Computed values

r²SCAN+rVV10 gives 61SiO₂-39MgO glass (mol%) (remark: a learned potential made the glass) an electronic dielectric constant of 2.45 and a total static dielectric constant of 6.22.
r²SCAN+rVV10 predicts that 66ZnO-30.9GeO₂-3.1In₂O₃ glass (mol%) (remark: a learned potential made the glass) has an electronic dielectric constant of 3.84 and a total static dielectric constant of 13.1.
r²SCAN+rVV10 gives Si₀.₅₆Zr₀.₂₃B₀.₂₁O₀.₉₄₇N₀.₆₃₂ glass (remark: a learned potential made the glass) an electronic dielectric constant of 3.50 and a total static dielectric constant of 8.57.
r²SCAN+rVV10 gives Ge₃₇S₅₀Se₁₃ glass (remark: a learned potential made the glass) an electronic dielectric constant of 5.68 and a total static dielectric constant of 9.33.
r²SCAN+rVV10 predicts that amorphous Zr48Al32Hf20 oxide (remark: a learned potential made the glass) has an electronic dielectric constant of 4.15 and a total static dielectric constant of 20.4.
r²SCAN+rVV10 predicts that 75TiO₂-25Bi₂O₃ glass (mol%) (remark: a learned potential made the glass) has an electronic dielectric constant of 5.54 and a total static dielectric constant of 34.7.
r²SCAN+rVV10 gives 33.3In₂O₃-40SiO₂-26.7ZnO glass (mol%) (remark: a learned potential made the glass) an electronic dielectric constant of 3.53 and a total static dielectric constant of 12.3.
r²SCAN+rVV10 gives 62SiO₂-38BaO glass (mol%) (remark: a learned potential made the glass) an electronic dielectric constant of 2.68 and a total static dielectric constant of 9.08.
r²SCAN+rVV10 gives amorphous Si50B41Zr9 oxide (remark: a learned potential made the glass) an electronic dielectric constant of 2.32 and a total static dielectric constant of 4.39.
r²SCAN+rVV10 predicts that 57.8HfO₂-35.3SiO₂-7Al₂O₃ glass (mol%) (remark: a learned potential made the glass) has an electronic dielectric constant of 3.28 and a total static dielectric constant of 11.3.
r²SCAN+rVV10 predicts that 81.3ZnO-9.9Al₂O₃-8.8SnO₂ glass (mol%) (remark: a learned potential made the glass) has an electronic dielectric constant of 3.75 and a total static dielectric constant of 11.6.
r²SCAN+rVV10 gives 67.5SiO₂-25.8B₂O₃-6.6P₂O₅ glass (mol%) (remark: a learned potential made the glass) an electronic dielectric constant of 2.15 and a total static dielectric constant of 3.73.